Calculated properties

[r²SCAN] K4Cu3PdF12 (Im-3m, cubic): magnetic moment = 1.0 μB/formula unit
[r²SCAN] Li3Co5O10 (C2/m, monoclinic) (remark: the magnetic order is undecided): magnetic moment per formula unit = 0.00 μB
[r²SCAN] Co5As2 (P63cm): total spin moment = 5.47 μB per formula unit
[PBE] YOs4B4 (P4_2/n, tetragonal): total spin moment = 0.00 μB/formula unit
[HSE06] cubic Laves phase YFe2: net moment = 4.03 μB/formula unit
[r2SCAN+rVV10] CdPdCl6 (C2, monoclinic): net magnetic moment per formula unit = 0.00 μB
[r²SCAN] KBiTi2O6 (P4mm, tetragonal): magnetic moment per formula unit = 0.00 μB
[r²SCAN] OsBeSi (P3_112, trigonal): total spin moment per formula unit = 0.00 μB
[r2SCAN+U] NiTi2(PO4)3 (R-3c): net moment per formula unit = 3.00 μB
[HSEsol] KNaAl2S4 (I422, tetragonal): total spin moment per formula unit = 0.00 μB
[r²SCAN] ScZrCo2 (P4/mmm): magnetic moment = 1.19 μB per formula unit
[r²SCAN] SnGeMnTe4 (Cm, monoclinic) (remark: another spin order may be lower): magnetic moment = 3.98 μB/formula unit